DFT results

compound  symmetry  functional  remark  result
InAu2Sb  R-3m  HSEsol  -  conventional cell volume (hexagonal axes) 266.0 Å³; number of formula units Z 3
SnSe  Imm2  r²SCAN+rVV10  -  unit cell volume 108.0 Å³; number of atoms in the cell 4; volume per atom 26.99 Å³
Sr5Sb3Br  P63/mcm  r²SCAN+rVV10  -  cell volume (Z = 2) 600.5 Å³
Sc3Co2Zn  P4/mmm  PBEsol  -  cell volume V (6 atoms) 94.24 Å³
rhombohedral BN  -  rev-vdW-DF2  -  cell volume V (hexagonal axes, 6 atoms) 53.28 Å³
Nb2C  P-3m1  PBEsol  -  unit cell volume 41.27 Å³; number of atoms in the cell 3
AgAl5  P2/m  EAM (force field)  -  cell volume V (Z = 1) 99.88 Å³
Zr2GeBiTe2  P-4m2  rev-vdW-DF2  -  cell volume V (Z = 1) 144.2 Å³
ZrSiO4  I-4m2  rigid-ion Morse (force field)  doubtful: it relaxed to a cell whose proportions differ from the given one's by over 8%  unit cell volume (Z = 2) 140.9 Å³
MoAu7  Fm-3m  PET-OMat-S (machine-learned potential)  -  cell volume 574.0 Å³; number of formula units Z 4; volume per atom 17.94 Å³
SnGePAs  Cm  PBEsol  -  cell volume 166.1 Å³; number of atoms in the cell 8
Cu2GaBSe4  I-4  PBEsol  -  unit-cell volume (16 atoms) 302.7 Å³
FrRb2Ag3Bi2  R-3m  rMS-RPBEl  -  cell volume V (hexagonal axes) 944.4 Å³; number of formula units Z 3; volume per atom 39.35 Å³
BaSr2S3  C2/m  MACE-MPA-0 (machine-learned potential)  -  unit cell volume 717.0 Å³; number of atoms in the cell 24
Ca4CdAs  P4/mmm  optB88-vdW  -  unit cell volume 191.0 Å³; number of atoms in the cell 6
MnFeAl2  I-4m2  PBEsol  -  cell volume (8 atoms) 101.6 Å³
GaP  R-3m  LDA  -  conventional cell volume (hexagonal axes) 237.1 Å³; number of formula units Z 6
Ta6VCrMn8  I4/mmm  PET-OMat-S (machine-learned potential)  -  volume of the unit cell (Z = 2) 438.3 Å³
SnZn3Se3Te  R3m  PBEsol  -  volume of the unit cell (hexagonal axes, 24 atoms) 641.4 Å³
SnTi2S6  C2/m  LDA  -  volume of the conventional unit cell 351.9 Å³; number of atoms in the cell 18
fcc Ga  -  r²SCAN  -  cell volume V (4 atoms) 71.80 Å³
Pd5In  P2/m  OFR2  -  volume of the unit cell 91.86 Å³; number of atoms in the cell 6; volume per atom 15.31 Å³
Cu4Mn5F18  P21/c  r²SCAN  -  unit cell volume 662.6 Å³; number of formula units Z 2
PtSeS  P3m1  r²SCAN+D4  -  unit cell volume 60.30 Å³; number of formula units Z 1
K4La3NpS8  R-3m  r²SCAN+rVV10  -  conventional cell volume (hexagonal axes, 48 atoms) 1356 Å³; volume per atom 28.26 Å³
LaCo  R-3m  r²SCAN  -  unit cell volume (hexagonal axes, 18 atoms) 437.8 Å³; volume per atom 24.32 Å³
CoPt2PdSi4  Pm  SevenNet-l3i5 (machine-learned potential)  -  conventional cell volume 115.1 Å³; number of atoms in the cell 8
Pt2Pd3Ge2Si3  P3m1  SevenNet-0 (machine-learned potential)  doubtful: it relaxed to a cell whose proportions differ from the given one's by over 8%  volume of the conventional unit cell (10 atoms) 169.9 Å³
Fe3Sb2  C2/m  r²SCAN+rVV10  -  cell volume V (10 atoms) 173.6 Å³
RaCaBr4  C2/m  HSE06  -  cell volume V 428.0 Å³; number of atoms in the cell 12
LiBS2  I-42d  r²SCAN  -  volume of the unit cell 236.2 Å³; number of formula units Z 4; volume per atom 14.76 Å³
HfTiSe2Te2  P3m1  r²SCAN+rVV10  -  unit cell volume 159.3 Å³; number of atoms in the cell 6